Calculated properties

Calculations on KMgSb [No. 129] with PET-OMat-S (machine-learned potential) yield a cell volume V (Z = 2) of 195.7 Å³ and a volume per atom of 32.62 Å³.
Calculations on LuHf2TaO8 [Cmc21] with DFT-PBEsol yield a unit cell volume (48 atoms) of 547.2 Å³.
With DFT (r2SCAN), we obtain for ScZrFe2GeSi [Pmma] a cell volume V of 193.1 Å³ and a number of formula units Z of 2.
Calculations on Ba₄AsBr₅ [No. 71] with DFT-PBEsol yield a cell volume V of 776.3 Å³ and a number of atoms in the cell of 20.